ordered Sr0.5Ca0.5O (P4/mmm, no. 123) by r2SCAN -> conventional cell volume (4 atoms) 62.32 Å³
Sc5CS4 (I4/m, no. 87) by r2SCAN -> conventional cell volume 336.6 Å³, number of atoms in the cell 20, volume per atom 16.83 Å³
monoclinic NbTe2 (C2/m) by r²SCAN+rVV10 -> conventional cell volume (Z = 6) 481.1 Å³
Bi2B3O10P (C2, no. 5) by r2SCAN -> conventional cell volume (32 atoms) 385.9 Å³
Mg4PoSe3 (C2/m, no. 12) by r2SCAN -> conventional cell volume (Z = 4) 721.6 Å³
pyrite-type CdS2 by LDA -> conventional cell volume 240.8 Å³, number of atoms in the cell 12
GdHBr (R-3m, no. 166) by r²SCAN+rVV10 -> conventional cell volume (hexagonal axes) 376.2 Å³, number of atoms in the cell 18
HgZnS2 (Cm) by PET-OMat-S (machine-learned potential) -> conventional cell volume (16 atoms) 372.9 Å³, volume per atom 23.30 Å³
Mg4Pt2PdAg (R-3m) by PET-OMat-S (machine-learned potential) -> conventional cell volume (hexagonal axes, 24 atoms) 397.1 Å³
GeSiCSn (R3m) by rev-vdW-DF2 -> conventional cell volume (hexagonal axes, Z = 3) 212.1 Å³
In6Sc5Ca (Immm, no. 71) by r2SCAN -> conventional cell volume (Z = 2) 555.1 Å³
tungsten dinitride (P6_422, no. 181) by MACE-MPA-0 (machine-learned potential) -> conventional cell volume 192.1 Å³, number of atoms in the cell 9
Bi2Zn2KCs (P-3m1, no. 164) by B1WC -> conventional cell volume (6 atoms) 211.7 Å³
La5YAu4In2 (I4mm) by HSEsol -> conventional cell volume 642.0 Å³, number of formula units Z 2, volume per atom 26.75 Å³
NiVNb (Amm2, no. 38) by PBE -> conventional cell volume (24 atoms) 338.4 Å³, volume per atom 14.10 Å³
Al2InCo3 (P4/mmm, no. 123) by HSEsol -> conventional cell volume 71.84 Å³, number of atoms in the cell 6, volume per atom 11.97 Å³
Cr4AlPdS8 (I-4m2, no. 119) by r2SCAN -> conventional cell volume 498.1 Å³, number of atoms in the cell 28
Sn2Ag3Au3 (Amm2, no. 38) by LDA -> conventional cell volume (Z = 2) 284.3 Å³, volume per atom 17.77 Å³
Ag4NbTaSc2 (Pmm2, no. 25) by r2SCAN -> conventional cell volume 146.4 Å³, number of formula units Z 1, volume per atom 18.30 Å³
BeLiSb (P4/nmm, no. 129) by PET-MAD-S 1.6 (machine-learned potential) -> conventional cell volume (Z = 2) 100.8 Å³
YLaO2Te (I4mm, no. 107) by PET-OMat-S (machine-learned potential) -> conventional cell volume 210.1 Å³, number of formula units Z 2
Cu3AsTe4 (I-42m, no. 121) by PBEsol -> conventional cell volume 413.6 Å³, number of formula units Z 2
AlLaCl6 (Fm-3m, no. 225) by r2SCAN -> conventional cell volume (Z = 4) 1061 Å³
sphalerite-type cadmium(II) telluride by PET-OMAD-S (machine-learned potential) -> conventional cell volume 274.2 Å³, number of formula units Z 4, volume per atom 34.27 Å³
C5H3Br2N (Pnma, no. 62) by r²SCAN+rVV10 -> conventional cell volume (44 atoms) 611.6 Å³, volume per atom 13.90 Å³
LaFe2Ge (P63/mmc) by optPBE-vdW -> conventional cell volume (8 atoms) 154.7 Å³
BaRbI3 (Pnma, no. 62) by PBE -> conventional cell volume (20 atoms) 994.6 Å³
ordered GaP0.25As0.75 (P-43m, no. 215) by PBEsol -> conventional cell volume (8 atoms) 176.0 Å³
Ti3GaC2 (P63/mmc) by PET-MAD-S 1.6 (machine-learned potential) -> conventional cell volume 150.9 Å³, number of formula units Z 2
InAl3N4 (R3m) by PBEsol -> conventional cell volume (hexagonal axes) 279.8 Å³, number of atoms in the cell 24
BaPtSi (I41md) by r2SCAN -> conventional cell volume (12 atoms) 299.9 Å³
germanium carbide (Imm2, no. 44) by rev-vdW-DF2 -> conventional cell volume 242.1 Å³, number of formula units Z 8